Computed values

r2SCAN with HSE06 band edges run on scheelite-type potassium pertechnetate in I4_1/a, No. 88, substitutional W on the Tc site (WTc) (remark: further charges may be stable) finished: ZPL energy for electron capture by the 0 charge state = 2.08 eV, reorganization energy for electron capture by the q = 0 defect = 0.79 eV, average phonon energy for electron capture in charge state 0 = 57 meV, S (Huang–Rhys, lower bound) for e⁻ capture at q = 0 = 13.9, classical CC-diagram barrier to nonradiative electron trapping by a defect of charge 0 = 0.53 eV, peak emission energy E_em for electron capture at charge 0 (if radiative) = 1.29 eV
HISS run on PbClBr in Pnma, (010) surface, 9.1 Å film finished: surface electron affinity = 3.41 eV
r²SCAN run on ScAg2 in I4/mmm, No. 139 finished: shear modulus μ = 40.2 GPa, Young's modulus E = 106 GPa, negative ratio of transverse to axial strain = 0.32, ρ = 7.78 g cm⁻³, bulk modulus = 98.5 GPa, universal anisotropy factor A_U = 2.4
LDA run on Cd3HgSeS2Te in Cm, No. 8 finished: average volume per atom = 26.6 Å3/atom